We ran GGA-PBEsol on BaSrFe2S6 [Fm-3m] (remark: another spin order may be lower) and found that its magnetic moment is 6.82 μB per formula unit.
When Co7FeNi8 [Fmmm] is calculated with r²SCAN+rVV10 (remark: another spin order may be lower), the total magnetic moment per formula unit is 22.02 μB.
We ran r²SCAN+rVV10 on Co1 Sb2 Ti4 [I4/mcm, no. 140] (remark: the magnetic order is undecided) and found that its magnetic moment is 0.00 μB per formula unit.
When Ba2 Cu4 Pr3 [Immm, no. 71] is calculated with r²SCAN+rVV10 (remark: 4f moments left out), the magnetic moment is 0.00 μB/formula unit.
When Cl9 K3 Ru2 [R3, no. 146] is calculated with r²SCAN+U, the magnetic moment is 0.00 μB per formula unit.
When Mo2 S3 [P2_1/m, no. 11] is calculated with LAK (remark: in its own antiferromagnetic order), the total magnetic moment is 0.00 μB per formula unit.
When C1 Nb1 O4 [P2_1/c, no. 14] is calculated with r²SCAN+rVV10, the total spin moment is 0.00 μB per formula unit.
We ran r²SCAN on Ga3 Mn2 [P4/m, no. 83] and found that its net magnetic moment is 0.00 μB per formula unit.